First-principles data

When MnPtAl (space group P63/mmc) is calculated with r²SCAN, the volume of the conventional unit cell is 89.34 Å³ and the number of atoms in the cell is 6. We ran r²SCAN+rVV10 on monoclinic FeCrO2(OH)2 (space group P2_1/c, monoclinic) and found that its cell volume (Z = 2) is 125.3 Å³ and its volume per atom is 7.830 Å³. We ran r²SCAN on Y2ZnAl3 (space group P63/mmc) and found that its cell volume V (12 atoms) is 238.2 Å³. When orthorhombic K2AuBi (space group Cmcm, orthorhombic) is calculated with r²SCAN+rVV10, the unit cell volume is 548.0 Å³ and the number of formula units Z is 4. When tetragonal Zn4PS2Br (space group I-4, tetragonal) is calculated with HSE06, the unit-cell volume is 347.5 Å³, the number of formula units Z is 2 and the volume per atom is 21.72 Å³. We ran Stillinger-Weber (force field) on rhombohedral Cd4SSeTe2 (space group R3m, rhombohedral) and found that its cell volume V (hexagonal axes) is 718.3 Å³ and its number of formula units Z is 3. We ran MS0 on tetragonal lanthanum orthoarsenate (space group I4_1/amd, tetragonal) and found that its volume of the unit cell (Z = 4) is 362.3 Å³. When trigonal MgIn2 (space group P-3m1, trigonal) is calculated with r²SCAN, the volume of the conventional unit cell (Z = 1) is 73.29 Å³. We ran r²SCAN on WC-type osmium monoboride and found that its conventional cell volume (2 atoms) is 20.62 Å³ and its volume per atom is 10.31 Å³. When tetragonal Sr2HfZrO6 (space group I4/m, tetragonal) is calculated with MACE-MPA-0+D3(BJ) (machine-learned potential), the volume of the conventional unit cell is 278.6 Å³ and the number of formula units Z is 2. We ran r²SCAN on Na3NbSe2Te2 (space group Fmm2) and found that its unit-cell volume (32 atoms) is 944.8 Å³. We ran PET-MAD-S 1.6 (machine-learned potential) on monoclinic TaNb2W8 (space group C2/m, monoclinic) and found that its unit-cell volume is 362.4 Å³, its number of atoms in the cell is 22 and its volume per atom is 16.47 Å³.